Simulation summary

Calculations on CaGa2Se2S2 (Cccm) with r²SCAN yield a vibrational free energy F<sub>vib</sub> at T = 50 K of 33 meV atom⁻¹, a vibrational free energy F<sub>vib</sub> at T = 100 K of 29 meV atom⁻¹, a vibrational free energy F<sub>vib</sub> at T = 200 K of 10 meV atom⁻¹, a vibrational free energy F<sub>vib</sub> at T = 298 K of -20 meV atom⁻¹, a vibrational free energy F<sub>vib</sub> at T = 600 K of -154 meV atom⁻¹ and a vibrational free energy F<sub>vib</sub> at T = 1000 K of -390 meV atom⁻¹.
Calculations on Tl<sub>2</sub>ZrS<sub>3</sub> (P2<sub>1</sub>/m) with r²SCAN+rVV10 yield a vibrational free energy F<sub>vib</sub> at T = 50 K of 26 meV atom⁻¹, a vibrational free energy F<sub>vib</sub> at T = 100 K of 19 meV atom⁻¹, a vibrational free energy F<sub>vib</sub> at T = 200 K of -7 meV atom⁻¹, a vibrational free energy F<sub>vib</sub> at T = 298 K of -45 meV atom⁻¹, a vibrational free energy F<sub>vib</sub> at T = 600 K of -202 meV atom⁻¹ and a vibrational free energy F<sub>vib</sub> at T = 1000 K of -469 meV atom⁻¹.
With r²SCAN, we obtain for Fr<sub>2</sub>TcF<sub>6</sub> (P-3m1) a vibrational free energy F<sub>vib</sub> at T = 50 K of 40 meV atom⁻¹, a vibrational free energy F<sub>vib</sub> at T = 100 K of 34 meV atom⁻¹, a vibrational free energy F<sub>vib</sub> at T = 200 K of 12 meV atom⁻¹, a vibrational free energy F<sub>vib</sub> at T = 298 K of -19 meV atom⁻¹, a vibrational free energy F<sub>vib</sub> at T = 600 K of -156 meV atom⁻¹ and a vibrational free energy F<sub>vib</sub> at T = 1000 K of -395 meV atom⁻¹.
With r²SCAN+rVV10, we obtain for Cs<sub>3</sub>OCl (Pnma) a vibrational free energy F<sub>vib</sub> at T = 50 K of 16 meV atom⁻¹, a vibrational free energy F<sub>vib</sub> at T = 100 K of 7 meV atom⁻¹, a vibrational free energy F<sub>vib</sub> at T = 200 K of -26 meV atom⁻¹, a vibrational free energy F<sub>vib</sub> at T = 298 K of -71 meV atom⁻¹, a vibrational free energy F<sub>vib</sub> at T = 600 K of -254 meV atom⁻¹ and a vibrational free energy F<sub>vib</sub> at T = 1000 K of -556 meV atom⁻¹.